According to LDA, NbV3O8 (space group Cmmm, #65) has a total spin moment of 3.96 μB per formula unit. According to HSE, Mg7Zn3O10 (space group Cmmm) has a magnetic moment per formula unit of 0.00 μB. At the LDA level, BaScIrO6 (space group P312, #149) (remark: other calculations of this phase find no net moment) shows a total magnetic moment of 1.74 μB per formula unit. At the HSEsol level, CuNiPt2 (space group P-1, #2) (remark: doubtful; another spin order may be lower) shows a net moment of 1.59 μB/formula unit. At the r²SCAN+rVV10 level, RbCoNpSe3 (space group P2_1/m, #11) shows a total magnetic moment of 0.21 μB per formula unit. According to PBE0, A-type cerium sesquioxide (remark: in its own antiferromagnetic order) has a total spin moment of 0.00 μB/formula unit. According to HSE, terbium thiophosphate (space group I4_1/acd, #142) (remark: 4f moments left out) has a total spin moment of 0.00 μB/formula unit. At the r²SCAN level, La2Mg14Ga3 (space group R-3m, #166) shows a magnetic moment of 0.00 μB/formula unit.